Computed values

## interfacial boron impurity on silicon lattice sites, TiN(111) on Si(111), 1.95×10¹⁴ cm⁻²
r²SCAN results
remark: the reference site may not be converged; a lone dopant may differ; an idealized interface; this method failed its lab check
segregation energy from bulk Si: -1.97 eV